Calculated properties

[r²SCAN+rVV10] orthorhombic ZrO₂(100) on a cubic Nb(100) substrate (remark: this method missed its lab check): static relative permittivity of the film normal to the interface = 20.9
[r²SCAN+rVV10] monoclinic Al₂O₃(100) on a cubic Ta(110) substrate (remark: this method missed its lab check): static relative permittivity of the film normal to the interface = 8.10